Calculated properties

## Au2YBa (P4/mmm)
r2SCAN results
unit cell volume: 108.0 Å³
number of formula units Z: 1

## CuCdSe2O6 (P21/c)
BLYP results
remark: it relaxed far from the starting structure
unit cell volume (40 atoms): 700.8 Å³
volume per atom: 17.52 Å³

## Ni5Fe2 (C2/c)
r2SCAN results
cell volume: 306.3 Å³
number of formula units Z: 4
volume per atom: 10.94 Å³

## Ag2SrBaSb2 (P-3m1)
PET-MAD-S 1.6 (machine-learned potential) results
unit cell volume (6 atoms): 180.7 Å³
volume per atom: 30.12 Å³

## ScYO3 (R3c)
PBEsol results
cell volume (hexagonal axes, Z = 6): 378.8 Å³
volume per atom: 12.63 Å³

## BeCN2 (P21/c)
r2SCAN+rVV10 results
unit-cell volume: 119.7 Å³
number of formula units Z: 4

## Ti2Co2Al (Immm)
PET-OMat-S (machine-learned potential) results
cell volume: 138.5 Å³
number of formula units Z: 2

## Ca4Au4BiSb3 (P-43m)
r2SCAN results
unit cell volume: 314.5 Å³
number of atoms in the cell: 12

## lead(IV) sulfide (Fd-3m)
r2SCAN results
unit cell volume (48 atoms): 1268 Å³

## PtZnF6 (R-3)
SevenNet-0 (machine-learned potential) results
volume of the conventional unit cell (hexagonal axes, Z = 3): 318.4 Å³

## Sn8Ni3La4 (Pmm2)
PBE results
volume of the unit cell (Z = 1): 376.1 Å³

## Hf2SiGeO8 (I-4m2)
LDA results
conventional cell volume: 261.4 Å³
number of formula units Z: 2